Task: estimate the r²SCAN+U result for Sr2FeScO5 (Cmc21).
Answer: Pugh's ductility index (B/G) 1.78, longitudinal wave velocity 6.27 km/s, transverse sound velocity 3.56 km/s, v_m 3.95 km/s, characteristic Debye temperature Θ 496 K and minimum lattice thermal conductivity 1.3 W/m·K

Task: estimate the DFT-r2SCAN result for tetragonal ordered Hf₀.₅Ti₀.₅CoIrZn (P4̄m2).
Answer: ρλ along the worst axis 43.0 ×10⁻¹⁶ Ω m²